Simulation summary

compound & symmetry & method & remark & result \\
\hline
Ag2HfS2Se & C2/m, no. 12 & DFT-PBEsol & - & density 6.850 g/cm³; mean distance to the nearest neighbour 2.469 Å; lattice constant a 19.16 Å; lattice constant b 3.825 Å; lattice constant c 7.110 Å; β of the conventional cell 90.50 ° \\
Pt(SO4)2 & C2/m, no. 12 & r2SCAN+rVV10 & - & density 4.57 g/cm³; energy above competing phases -39 meV/atom; cohesive energy 4.26 eV/atom \\
Ni4O(OH)4F2 & P4/mbm, no. 127 & r2SCAN+U & - & density 3.87 g/cm³; energy above competing phases 46 meV/atom \\
Ge6Sb24Se70 glass & - & r2SCAN+rVV10 & a learned potential made the glass & density 4.83 g/cm³ \\
47.4HfO2·37SiO2·15.6Al2O3 glass & - & r2SCAN+rVV10 & a learned potential made the glass & density 5.420 g/cm³; Young's modulus 110.316 GPa; mean coordination of the cations 4.995; mean bond length 1.907 Å; formation energy -3.312 eV/atom \\
RbYGeS4 & P21/m & r2SCAN+rVV10 & elastically unstable & density 3.46 g/cm³ \\
YZr4N4 & C2/m, no. 12 & DFT-r2SCAN & - & density 6.72 g/cm³; energy above competing phases 38 meV/atom; cohesive energy 6.85 eV/atom; states at Fermi level 0.44 per eV per atom \\
Mo3Rh4 & P21/m & DFT-r2SCAN & - & density 11.55 g/cm³; energy above competing phases 20 meV/atom; cohesive energy 5.72 eV/atom; states at Fermi level 0.58 per eV per atom \\